DFT results

r2SCAN+U+rVV10 run on orthorhombic rubidium thallium molybdenum bromide Rb2TlMoBr6 (space group Pmmn) finished: volume of the unit cell = 744.6 Å³, number of formula units Z = 2, volume per atom = 37.23 Å³
GGA-PBE run on rhombohedral Gd7O3N5 (space group R3m) finished: volume of the unit cell (hexagonal axes, 45 atoms) = 727.2 Å³
TPSSh run on Cu2ZnGeSe4 (space group I-4) finished: volume of the unit cell (Z = 2) = 350.7 Å³
HSE06 run on Mn2OsAl3 (space group P4/mmm) (remark: doubtful) finished: volume of the unit cell = 87.70 Å³, number of atoms in the cell = 6
vdW-DF2 run on SrZrPt2 (space group P4/mmm) finished: volume of the unit cell (Z = 1) = 94.90 Å³
r2SCAN+rVV10 run on trigonal zinc selenide ZnSe (space group P-3m1) finished: volume of the unit cell = 92.39 Å³, number of formula units Z = 2
HSE12 run on tetragonal hafnium zirconium nickel silicide HfZrNi2Si4 (space group P4mm) finished: volume of the unit cell = 119.0 Å³, number of formula units Z = 1
GGA-PBEsol run on rhombohedral indium gallium titanium antimonide InGa3TiSb5 (space group R3m) finished: volume of the unit cell (hexagonal axes) = 904.1 Å³, number of formula units Z = 3, volume per atom = 30.14 Å³